Formula; Space group; System; Method; Result
hexagonal GeSb4Te7; P-3m1; -0.75% uniaxial strain along [11-20]; rVV10; "energy relative to the unstrained cell 0.309 meV/atom; uniaxial stress, positive in tension -0.397 GPa"
monoclinic Ag2HgPbS2Te2; C2, #5; uniaxial strain ε = -1% along [010]; MACE-MPA-0 (machine-learned potential); "energy relative to the unstrained cell 0.133 meV/atom; uniaxial stress, positive in tension -0.139 GPa"
monoclinic CsRb2InBr3Cl; Pm, #6; -1.6% (001) biaxial strain; SevenNet-l3i5 (machine-learned potential); "energy relative to the unstrained cell 0.665 meV/atom; mean in-plane stress, positive in tension -0.170 GPa"
RbFeCl3; Pm-3m; -0.75% uniaxial strain along [001]; PET-OMat-S (machine-learned potential); "energy relative to the unstrained cell 0.131 meV/atom; uniaxial stress, positive in tension -0.231 GPa"